We ran r²SCAN+rVV10 on KNbS₄ (C2/c) and found that its Vzz(K) is -0.92 ×10²¹ V/m², its ηQ(K) is 0.34, its K quadrupolar coupling magnitude is 1.34 MHz, its frequency of the uppermost K NQR line is 0.680 MHz, its Vzz(Nb) is 7.62 ×10²¹ V/m² and its ηQ(Nb) is 0.95.
When the (110) surface of La₂MgNi₂ (P4/mbm) (terminated by 2 Mg, with La beneath and, on the other side, La-terminated, with Ni beneath) is calculated with r²SCAN, the average surface energy is 1.02 J m⁻² and the average isotropic surface stress (positive = tensile) is 0.5 N/m.
We ran r²SCAN with spin–orbit coupling on Mg₂Co₃Sn (P6₃/mmc) and found that its magnetic anisotropy constant K is 2.34 MJ/m³, its magnetocrystalline energy is 0.45 meV per magnetic atom, its anisotropy field is 10 T, its magnetic hardness parameter κ is 2.95, its theoretical (BH)_max is 67 kJ/m³ and its spin contribution to the magnetization is 0.58 T.
We ran r²SCAN on Fe3Ga2 (R-3m) and found that its total magnetic moment per atom is 1.31 Bohr magnetons per atom.
We ran r²SCAN+rVV10 on Rh2NiCu2Al5 (Cm) and found that its DOS within ~0.2 eV of EF is 0.370 states/eV per atom.
When nitrogen substituting for oxygen in Ba₂PtZrO₆ (Fm-3m) is calculated with DD-RSH-CAM, the (1+/0) level relative to the valence band maximum is 1.74 eV, the (1+/0) level's depth below the conduction band minimum is 2.55 eV, the (0/1-) level relative to the valence band maximum is 2.34 eV and the (0/1-) level's depth below the conduction band minimum is 1.95 eV.
When AgCuSbTe₃ (P2₁/m) is calculated with r²SCAN+rVV10, the Ag 4d projected DOS at the Fermi level (states/eV per Ag atom) is 0.18, the Cu 3d projected DOS at the Fermi level (states/eV per Cu atom) is 0.18, the Sb 5s projected DOS at the Fermi level (states/eV per Sb atom) is 0.080, the Sb 5p projected DOS at the Fermi level (states/eV per Sb atom) is 0.15, the Te 5s projected DOS at the Fermi level (states/eV per Te atom) is 0.011 and the Te 5p projected DOS at the Fermi level (states/eV per Te atom) is 0.59.
We ran r²SCAN on CeLu₃Ru₃ (R3m) and found that its DOS(EF) is 0.45 per eV per atom.
We ran r²SCAN+rVV10 on TaRh₂Te₆ (C2/m) and found that its ε″ (interband, 3 eV) is 12 and its ε″ (interband, 5 eV) is 6.7.
We ran SevenNet-l3i5 (machine-learned potential) on Ga₃In₂P₂Sb₃ (I-4m2) and found that its heat of formation is -0.18 eV atom⁻¹.
We ran r²SCAN+rVV10 with HSE06 band edges on the NaBr(100)/TaRuSb(110) interface and found that its valence band step from TaRuSb to NaBr is -3.53 eV and its conduction band step from TaRuSb to NaBr is 0.561 eV.
When a dilute Si impurity in trititanium aluminide (Pmmn) is calculated with r²SCAN (remark: it replaces Al), the enthalpy of solution at saturation is 0.32 eV and the volume difference relative to the pure host is -5.7 Å³ per solute atom.